Formula  Symmetry  Case  Theory  Remark  Result
molybdenum(VI) oxide (MoO3)  Pna2_1  nitrogen atom occupying an oxygen lattice site (N(O)), Wyck. 4a, frac. coords. 0.25 0.27 0.04  r2SCAN with HSE06 band edges  -  transition level above valence band (+3/+2) 1.61 eV; transition level below conduction band (+3/+2) 1.47 eV
melt-quenched amorphous Si0.81Ta0.19O2.095  -  -  a learned potential  -  density 3.121 g/cm³; number density 64.221 atoms/nm³; mean coordination of the cations 4.206
TaMo  Cmme  -  PBEsol+DMFT  -  largest lasting moment of a d shell in the paramagnet 0.078 μB; largest instantaneous moment of a d shell 1.749 μB; mass enhancement of the quasiparticles 1.041
Ni6Pt5Ge  Immm  -  r2SCAN meta-GGA  -  electrons per atom (filled shells, Ni 3d) 8.8; band centre from the Fermi level (filled shells, Ni 3d) -1.98 eV; electrons per atom (filled shells, Pt 5d) 9.0; band centre from the Fermi level (filled shells, Pt 5d) -3.85 eV; electrons per atom (filled shells, Ge 4s) 1.5; band centre from the Fermi level (filled shells, Ge 4s) -9.98 eV
Rb3AuPo  P6_3/m  -  r2SCAN+rVV10  -  interband ε2 (0.5 eV) 8.5; interband ε2 (0.75 eV) 0.12; interband ε2 (1 eV) 0.06; interband ε2 (1.25 eV) 0.04; interband ε2 (1.5 eV) 0.21; interband ε2 (2 eV) 0.58
CrB-type YGe  Cmcm  -  DFT (PBEsol)  -  energy of formation -0.98 eV per atom
YPtAl4  Cmcm  -  r2SCAN meta-GGA  -  absorption of a small sphere in water (400 to 700 nm) 13 μm²/μm³; absorption of a small sphere in water (700 to 1350 nm) 4.5 μm²/μm³
InCu2Bi  Pmmn  -  WC  -  density of states within about 0.2 eV of the Fermi level 0.373 states/eV per atom
Ga3AlPN3  Pm  +1.6% uniaxial strain along [100], other dimensions held  r2SCAN meta-GGA  -  lowest optical phonon at the zone centre (negative if imaginary) 101.5 cm⁻¹
P-3m1 NiTe2(0001) on F-43m GaAs(111)B  -  -  r2SCAN+rVV10 with HSE06 band edges  this method failed a lab check: a barrier's change between two metals on one substrate  electron barrier 1.15 eV; hole barrier 0.16 eV
CaWN3  C2/m  -  an optimally tuned hybrid with spin-orbit coupling  -  computed band gap 1.42 eV
2H-CuInO2  P63/mmc  (11-20) surface  r2SCAN+U  -  surface energy 1.07 J/m²
Sc3Pt4Ge4  Immm  -  r2SCAN meta-GGA  -  resistivity times mean free path along worst axis 40.4 ×10⁻¹⁶ Ω m²
BaMnTeO6  P312  -  r2SCAN meta-GGA  -  net moment 0.00 μB per atom
Ba6Sb2AsN  P2_1/c  -  HSE06 hybrid DFT  -  computed least direct gap 1.37 eV; computed band gap with spin-orbit coupling 1.35 eV; computed least direct gap with spin-orbit coupling 1.35 eV
LaPd2Al10  Fmmm  -  r2SCAN meta-GGA  -  states at the Fermi level per eV per atom of its element (La 5d) 0.54; states at the Fermi level per eV per atom of its element (La 4f) 0.18; states at the Fermi level per eV per atom of its element (Pd 4d) 0.14; states at the Fermi level per eV per atom of its element (Al 3p) 0.22
Ce3NbO7  Cmcm  -  r2SCAN+U  -  mean Bader charge (Ce) 2.14 e; mean Bader charge (Nb) 2.88 e; mean Bader charge (O) -1.33 e
Pr3AsSe2  P-3m1  (01-12) surface  r2SCAN meta-GGA  -  work function 2.77 eV
RbLaCuO3  C2/m  -  r2SCAN shifted to the HSE06 gap  -  refractive index at 589 nm (at 4° from c) 1.86; refractive index at 589 nm (nearly perpendicular to the bc plane) 2.03; refractive index at 589 nm (along b) 2.76
BaLaPuO6  P-31c  -  r2SCAN meta-GGA  -  electron mass (in the ab plane) 14 m_e; electron mass (along c) 23 m_e
Ca3Cu7Ag2  R-3m  -  r2SCAN meta-GGA  -  reflectance (450 nm) 54 %; reflectance (550 nm) 64 %; reflectance (633 nm) 75 %; reflectance (650 nm) 78 %
cubic La2O3  Ia-3  at 300 K  r2SCAN meta-GGA  -  frequency below which heat is carried (50%) 42 cm-1; frequency below which heat is carried (90%) 103 cm-1
ZrNb2WP4  Pmm2  -  HISS  -  volume 15.8 Å³ per atom
Rb2CaI3Cl  Immm  -  DFT (PBEsol)  -  volume 42.2 Å³ per atom
In3GaAs3Sb  Pm  -0.75% uniaxial strain along [001]  DFT (PBEsol)  without LO-TO splitting  top optical phonon 224 cm⁻¹
NiP2Se6  C2  -  r2SCAN + spin-orbit coupling  The undoped crystal's own electrons and holes change the coefficient by 10 μV/K or more up to 10¹⁸ per cm³ at 300 K, up to 10²⁰ at 600 K and up to 10²¹ at 900 K, and the second set's often at heavier doping and lower temperature too. Those values, of which some even have their sign reversed, hang on the gap, and on giving electrons and holes the same relaxation time. r2SCAN usually makes a gap too narrow. HSE06 gives these bands a gap of 0.56 eV  undoped conductivity over relaxation time (best conducting, 300 K) 0.096 ×10¹⁸ per Ω m s; undoped conductivity over relaxation time (best conducting, 600 K) 1.6 ×10¹⁸ per Ω m s; undoped conductivity over relaxation time (best conducting, 900 K) 4.8 ×10¹⁸ per Ω m s; undoped conductivity over relaxation time (second, 300 K) 0.063 ×10¹⁸ per Ω m s; undoped conductivity over relaxation time (second, 600 K) 1.2 ×10¹⁸ per Ω m s; undoped conductivity over relaxation time (second, 900 K) 4.2 ×10¹⁸ per Ω m s
BaZn2AsSb  P4/nmm  (100) surface, 4.8 Å film  HSE06 hybrid DFT  doubtful: it includes the strain energy of another functional's geometry  surface energy 0.44 J/m²
KMg2FeAlSi3O12  P1  -  r2SCAN meta-GGA  -  density 3.06 g/cm³; energy above competing phases 17 meV/atom; cohesive energy 5.81 eV/atom
zinc azide (Zn(N3)2)  P2_1/c  -  r2SCAN and r2SCAN+rVV10  -  electronic permittivity 3.03; ionic permittivity 2.43; refractive index 1.74; birefringence 0.368; reflectance below the gap 0.073; electronic polarisability 8.99 Å³ per formula unit
MgMo2O4  Fd-3m  -  r2SCAN meta-GGA  -  volume 11.6 Å³ per atom
TlYCrBr6  C2  -  HSE06 hybrid DFT  -  computed least direct gap 2.91 eV; computed band gap with spin-orbit coupling 2.87 eV
BaNi2F8  C2  -  r2SCAN+U  -  mean spins with what they induce (Ni) 1 μB